Simulation summary

At the r²SCAN level, YPtZn [Cmcm] shows an imaginary part of the dielectric constant due to interband transitions at 3 eV of 8.2 and an imaginary part of the dielectric constant due to interband transitions at 5 eV of 8.3.
At the r²SCAN level, La2Pd2Sb [P4/mbm] shows an imaginary part of the dielectric constant due to interband transitions at 3 eV of 14 and an imaginary part of the dielectric constant due to interband transitions at 5 eV of 8.4.
At the r²SCAN level, Rh3Te2 [P21/m] shows an imaginary part of the dielectric constant due to interband transitions at 3 eV of 11 and an imaginary part of the dielectric constant due to interband transitions at 5 eV of 5.2.
According to r²SCAN, MgZr3Cu4 [I4/mmm] has an imaginary part of the dielectric constant due to interband transitions at 3 eV of 13 and an imaginary part of the dielectric constant due to interband transitions at 5 eV of 9.4.
According to r²SCAN, CaCu3Ga4 [P4/mmm] has an imaginary part of the dielectric constant due to interband transitions at 3 eV of 11 and an imaginary part of the dielectric constant due to interband transitions at 5 eV of 5.1.
According to r²SCAN, Sr2Zn4SnGe3 [P-4m2] has an imaginary part of the dielectric constant due to interband transitions at 3 eV of 23 and an imaginary part of the dielectric constant due to interband transitions at 5 eV of 6.4.
According to r²SCAN, Ca2RuRh3Si4 [P-4m2] has an imaginary part of the dielectric constant due to interband transitions at 0.5 eV of 33, an imaginary part of the dielectric constant due to interband transitions at 0.75 eV of 31, an imaginary part of the dielectric constant due to interband transitions at 1 eV of 24, an imaginary part of the dielectric constant due to interband transitions at 1.25 eV of 17, an imaginary part of the dielectric constant due to interband transitions at 1.5 eV of 15 and an imaginary part of the dielectric constant due to interband transitions at 2 eV of 16.
According to r²SCAN, Pt4AlSi3 [Pm] has an imaginary part of the dielectric constant due to interband transitions at 0.5 eV of 21, an imaginary part of the dielectric constant due to interband transitions at 0.75 eV of 8.3, an imaginary part of the dielectric constant due to interband transitions at 1 eV of 5.6, an imaginary part of the dielectric constant due to interband transitions at 1.25 eV of 8.0, an imaginary part of the dielectric constant due to interband transitions at 1.5 eV of 10 and an imaginary part of the dielectric constant due to interband transitions at 2 eV of 15.
At the r²SCAN level, Y3Cu4As4O2 [I4/mmm] shows an imaginary part of the dielectric constant due to interband transitions at 0.5 eV of 14, an imaginary part of the dielectric constant due to interband transitions at 0.75 eV of 29, an imaginary part of the dielectric constant due to interband transitions at 1 eV of 16, an imaginary part of the dielectric constant due to interband transitions at 1.25 eV of 6.1, an imaginary part of the dielectric constant due to interband transitions at 1.5 eV of 5.7 and an imaginary part of the dielectric constant due to interband transitions at 2 eV of 23.
At the r²SCAN level, Ba2Au7Sb [P-4m2] shows an imaginary part of the dielectric constant due to interband transitions at 0.5 eV of 21, an imaginary part of the dielectric constant due to interband transitions at 0.75 eV of 58, an imaginary part of the dielectric constant due to interband transitions at 1 eV of 35, an imaginary part of the dielectric constant due to interband transitions at 1.25 eV of 22, an imaginary part of the dielectric constant due to interband transitions at 1.5 eV of 19 and an imaginary part of the dielectric constant due to interband transitions at 2 eV of 16.
According to r²SCAN, MgIrZn4 [P6/mmm] has an imaginary part of the dielectric constant due to interband transitions at 0.5 eV of 33, an imaginary part of the dielectric constant due to interband transitions at 0.75 eV of 35, an imaginary part of the dielectric constant due to interband transitions at 1 eV of 30, an imaginary part of the dielectric constant due to interband transitions at 1.25 eV of 31, an imaginary part of the dielectric constant due to interband transitions at 1.5 eV of 24 and an imaginary part of the dielectric constant due to interband transitions at 2 eV of 17.
According to r²SCAN, Rh2In5 [C2/m] has an imaginary part of the dielectric constant due to interband transitions at 3 eV of 16 and an imaginary part of the dielectric constant due to interband transitions at 5 eV of 8.5.
At the r²SCAN level, ZrPd2Zn3 [P6/mmm] shows an imaginary part of the dielectric constant due to interband transitions at 3 eV of 10 and an imaginary part of the dielectric constant due to interband transitions at 5 eV of 6.4.
According to r²SCAN, Mg2RuAl [P4mm] has an imaginary part of the dielectric constant due to interband transitions at 3 eV of 12 and an imaginary part of the dielectric constant due to interband transitions at 5 eV of 6.2.
According to r²SCAN, ScPdZn2 [Fm-3m] has an imaginary part of the dielectric constant due to interband transitions at 3 eV of 7.2 and an imaginary part of the dielectric constant due to interband transitions at 5 eV of 9.9.
According to r²SCAN, Y2MgIn [P4/mmm] has an imaginary part of the dielectric constant due to interband transitions at 3 eV of 13 and an imaginary part of the dielectric constant due to interband transitions at 5 eV of 5.8.
According to r²SCAN, SrZnAl [C2/m] has an imaginary part of the dielectric constant due to interband transitions at 3 eV of 13 and an imaginary part of the dielectric constant due to interband transitions at 5 eV of 4.0.
At the r²SCAN level, MgZn2Al3 [Immm] shows an imaginary part of the dielectric constant due to interband transitions at 3 eV of 14 and an imaginary part of the dielectric constant due to interband transitions at 5 eV of 2.2.
According to r²SCAN, LaAg6In6 [Immm] has an imaginary part of the dielectric constant due to interband transitions at 3 eV of 13 and an imaginary part of the dielectric constant due to interband transitions at 5 eV of 3.7.
At the r²SCAN level, WSi [P213] shows an imaginary part of the dielectric constant due to interband transitions at 3 eV of 19 and an imaginary part of the dielectric constant due to interband transitions at 5 eV of 12.
At the r²SCAN level, Sc2NiPt [Amm2] shows an imaginary part of the dielectric constant due to interband transitions at 3 eV of 12 and an imaginary part of the dielectric constant due to interband transitions at 5 eV of 9.9.
At the r²SCAN level, HfNiRu2B [P4/mmm] shows an imaginary part of the dielectric constant due to interband transitions at 0.5 eV of 14, an imaginary part of the dielectric constant due to interband transitions at 0.75 eV of 13, an imaginary part of the dielectric constant due to interband transitions at 1 eV of 19, an imaginary part of the dielectric constant due to interband transitions at 1.25 eV of 23, an imaginary part of the dielectric constant due to interband transitions at 1.5 eV of 24 and an imaginary part of the dielectric constant due to interband transitions at 2 eV of 21.
According to r²SCAN, Ti2Ni2Ir2GaAl [P-4m2] has an imaginary part of the dielectric constant due to interband transitions at 0.5 eV of 34, an imaginary part of the dielectric constant due to interband transitions at 0.75 eV of 26, an imaginary part of the dielectric constant due to interband transitions at 1 eV of 26, an imaginary part of the dielectric constant due to interband transitions at 1.25 eV of 29, an imaginary part of the dielectric constant due to interband transitions at 1.5 eV of 33 and an imaginary part of the dielectric constant due to interband transitions at 2 eV of 25.
According to r²SCAN, Sr2Ca2Pt3 [R-3m] has an imaginary part of the dielectric constant due to interband transitions at 0.5 eV of 48, an imaginary part of the dielectric constant due to interband transitions at 0.75 eV of 45, an imaginary part of the dielectric constant due to interband transitions at 1 eV of 28, an imaginary part of the dielectric constant due to interband transitions at 1.25 eV of 16, an imaginary part of the dielectric constant due to interband transitions at 1.5 eV of 13 and an imaginary part of the dielectric constant due to interband transitions at 2 eV of 16.
According to r²SCAN, Mg4PdAu5 [P4/mmm] has an imaginary part of the dielectric constant due to interband transitions at 0.5 eV of 74, an imaginary part of the dielectric constant due to interband transitions at 0.75 eV of 41, an imaginary part of the dielectric constant due to interband transitions at 1 eV of 29, an imaginary part of the dielectric constant due to interband transitions at 1.25 eV of 28, an imaginary part of the dielectric constant due to interband transitions at 1.5 eV of 21 and an imaginary part of the dielectric constant due to interband transitions at 2 eV of 12.
According to r²SCAN, La2Rh3GaSi4 [P-4m2] has an imaginary part of the dielectric constant due to interband transitions at 3 eV of 11 and an imaginary part of the dielectric constant due to interband transitions at 5 eV of 9.2.
At the r²SCAN level, LaYAg2Sn2 [P3m1] shows an imaginary part of the dielectric constant due to interband transitions at 3 eV of 12 and an imaginary part of the dielectric constant due to interband transitions at 5 eV of 8.4.
According to r²SCAN, TiW [I4/mmm] has an imaginary part of the dielectric constant due to interband transitions at 0.5 eV of 106, an imaginary part of the dielectric constant due to interband transitions at 0.75 eV of 76, an imaginary part of the dielectric constant due to interband transitions at 1 eV of 52, an imaginary part of the dielectric constant due to interband transitions at 1.25 eV of 29, an imaginary part of the dielectric constant due to interband transitions at 1.5 eV of 20 and an imaginary part of the dielectric constant due to interband transitions at 2 eV of 17.
At the r²SCAN level, MgSc2S3 [P-3m1] shows an imaginary part of the dielectric constant due to interband transitions at 0.5 eV of 25, an imaginary part of the dielectric constant due to interband transitions at 0.75 eV of 6.1, an imaginary part of the dielectric constant due to interband transitions at 1 eV of 3.6, an imaginary part of the dielectric constant due to interband transitions at 1.25 eV of 5.6, an imaginary part of the dielectric constant due to interband transitions at 1.5 eV of 9.2 and an imaginary part of the dielectric constant due to interband transitions at 2 eV of 12.
At the r²SCAN level, Ca4In2O [I4_1/amd] shows an imaginary part of the dielectric constant due to interband transitions at 0.5 eV of 8.3, an imaginary part of the dielectric constant due to interband transitions at 0.75 eV of 12, an imaginary part of the dielectric constant due to interband transitions at 1 eV of 14, an imaginary part of the dielectric constant due to interband transitions at 1.25 eV of 20, an imaginary part of the dielectric constant due to interband transitions at 1.5 eV of 27 and an imaginary part of the dielectric constant due to interband transitions at 2 eV of 19.
At the r²SCAN level, Ca5Cu3 [I4/mcm] shows an imaginary part of the dielectric constant due to interband transitions at 0.5 eV of 67, an imaginary part of the dielectric constant due to interband transitions at 0.75 eV of 57, an imaginary part of the dielectric constant due to interband transitions at 1 eV of 38, an imaginary part of the dielectric constant due to interband transitions at 1.25 eV of 22, an imaginary part of the dielectric constant due to interband transitions at 1.5 eV of 14 and an imaginary part of the dielectric constant due to interband transitions at 2 eV of 7.3.
At the r²SCAN level, Sr2NiCuSn4 [Amm2] shows an imaginary part of the dielectric constant due to interband transitions at 0.5 eV of 59, an imaginary part of the dielectric constant due to interband transitions at 0.75 eV of 28, an imaginary part of the dielectric constant due to interband transitions at 1 eV of 20, an imaginary part of the dielectric constant due to interband transitions at 1.25 eV of 16, an imaginary part of the dielectric constant due to interband transitions at 1.5 eV of 14 and an imaginary part of the dielectric constant due to interband transitions at 2 eV of 13.